Calculated properties

Within HSE, Co₂CrScSb₂ [Pmn2₁, no. 31] is found to have a calculated bandgap of 0.00 eV. the TiNiSi-type SnPdLa(001) surface (15.8 Å thick layer) was studied in HSE, where its calculated bandgap equals 0.00 eV. Within r²SCAN, Zr₃Hf₄N₈ [C2/m, no. 12] is found to have a calculated bandgap of 0.00 eV. Within HISS, CuZn₂CoMg₂ [C2/m, no. 12] is found to have a calculated bandgap of 0.00 eV.